compound & space group & system & theory & remark & magnetic moment per atom [μ_B/atom] \\
\hline
La2CuN2F2 & I4/mmm & - & DFT-r2SCAN & - & 0.00 \\
BaAgCdGaPo4 & I-4 & - & HSE06+D3 & - & 0.00 \\
PbTa3S6 & P63/mcm & - & DFT-r2SCAN & - & 0.00 \\
ThCN & C2/m & - & DFT-r2SCAN & - & 0.00 \\
Co2ZnSi & Fm-3m & - & DFT-r2SCAN & - & 0.00 \\
BaSrSi2N4 & Pbca & - & r2SCAN+rVV10 & - & 0.00 \\
Fe7ZnAl4 & P-3m1 & - & DFT-r2SCAN & - & 1.41 \\
Bi7GaSb8O32 & C2 & - & DFT-r2SCAN & - & 0.00 \\
K2CoCl2F4 & C2/m & - & r2SCAN+U & - & 0.00 \\
MgCd7O8 & P3m1 & - & DFT-r2SCAN & - & 0.00 \\
K3Ca2RuO6 & C2/m & - & DFT-r2SCAN & - & 0.00 \\
CaBiTiO5 & P21/c & - & DFT-r2SCAN & - & 0.00 \\
TaNbMn2Ni4 & P4/mmm & 1 + 1 superlattice & MS-B86bl & - & 0.67 \\
Sr2Cu(AsO4)2 & C2/m & - & DFT-r2SCAN & - & 0.00 \\
Cu3InO6 & C2/m & - & DFT-r2SCAN & the magnetic order is undecided & 0.13 \\
KNiAl2(PO4)3·2H2O & C2/c & - & r2SCAN+U & - & 0.08 \\